With r²SCAN+rVV10, we obtain for RbSb2 in C2/m (at 300 K) a lattice thermal conductivity within one 100 nm grain (a) of 0.47 W/(m K), a lattice thermal conductivity within one 100 nm grain (b) of 1.1 W/(m K) and a lattice thermal conductivity within one 100 nm grain (c) of 0.53 W/(m K). Calculations on tetragonal BaLaCuO₂(BO₃) in P4bm (at a temperature of 300 K) with r2SCAN yield a lattice thermal conductivity within one 100 nm grain (a) of 2.4 W/(m K), a lattice thermal conductivity within one 100 nm grain (b) of 2.4 W/(m K) and a lattice thermal conductivity within one 100 nm grain (c) of 1.1 W/(m K). Calculations on rhombohedral BiRhO₃ in R3c (at a temperature of 600 K) with r2SCAN yield a lattice thermal conductivity within one 100 nm grain (a) of 3.3 W/(m K), a lattice thermal conductivity within one 100 nm grain (b) of 3.3 W/(m K) and a lattice thermal conductivity within one 100 nm grain (c) of 3.1 W/(m K). Calculations on NiCr2Se4 in C2/m (at 600 K) with r2SCAN yield a lattice thermal conductivity within one 100 nm grain (a) of 1.4 W/(m K), a lattice thermal conductivity within one 100 nm grain (b) of 2.4 W/(m K) and a lattice thermal conductivity within one 100 nm grain (c) of 1.9 W/(m K). With r2SCAN, we obtain for TiAl3-type Pd₃In (at a temperature of 600 K) (remark: metallic, and in good metals electrons carry most of the heat; by r2SCAN, their part is 170 W/(m K) at 300 K; the lattice part leaves out scattering by electrons, so may be too high) a lattice thermal conductivity within one 100 nm grain (a) of 2.4 W/(m K), a lattice thermal conductivity within one 100 nm grain (b) of 2.4 W/(m K) and a lattice thermal conductivity within one 100 nm grain (c) of 3.2 W/(m K). With r²SCAN+rVV10, we obtain for BaGa2Te4 in P4/nbm (at 600 K) a lattice thermal conductivity within one 100 nm grain (a) of 0.60 W/(m K), a lattice thermal conductivity within one 100 nm grain (b) of 0.60 W/(m K) and a lattice thermal conductivity within one 100 nm grain (c) of 1.0 W/(m K). With r2SCAN, we obtain for monoclinic GaAl₂P₃ in Cc (at a temperature of 300 K) a lattice thermal conductivity within one 100 nm grain (a) of 12 W/(m K), a lattice thermal conductivity within one 100 nm grain (b) of 10 W/(m K) and a lattice thermal conductivity within one 100 nm grain (c) of 13 W/(m K). Calculations on rhombohedral Sr₃Y(BO₃)₃ (BOYS) in R3̄ (at a temperature of 300 K) with r2SCAN yield a lattice thermal conductivity within one 100 nm grain (a) of 0.92 W/(m K), a lattice thermal conductivity within one 100 nm grain (b) of 0.92 W/(m K) and a lattice thermal conductivity within one 100 nm grain (c) of 1.2 W/(m K). With r2SCAN, we obtain for tetragonal YbBi₂O₄Cl in P4/mmm (at a temperature of 300 K) a lattice thermal conductivity within one 100 nm grain (a) of 7.6 W/(m K), a lattice thermal conductivity within one 100 nm grain (b) of 7.6 W/(m K) and a lattice thermal conductivity within one 100 nm grain (c) of 0.88 W/(m K). With r2SCAN, we obtain for Sr2LaCu2GaO7 in Ima2 (at 300 K) a lattice thermal conductivity within one 100 nm grain (a) of 1.7 W/(m K), a lattice thermal conductivity within one 100 nm grain (b) of 2.5 W/(m K) and a lattice thermal conductivity within one 100 nm grain (c) of 3.2 W/(m K). With r2SCAN, we obtain for raspite (PbWO4) in P21/c (at 600 K) a lattice thermal conductivity within one 100 nm grain (a) of 0.83 W/(m K), a lattice thermal conductivity within one 100 nm grain (b) of 1.1 W/(m K) and a lattice thermal conductivity within one 100 nm grain (c) of 0.70 W/(m K). Calculations on monoclinic K₃CeY₂Se₆ in C2/m (at a temperature of 300 K) with r²SCAN+rVV10 yield a lattice thermal conductivity within one 100 nm grain (a) of 3.5 W/(m K), a lattice thermal conductivity within one 100 nm grain (b) of 3.1 W/(m K) and a lattice thermal conductivity within one 100 nm grain (c) of 1.8 W/(m K).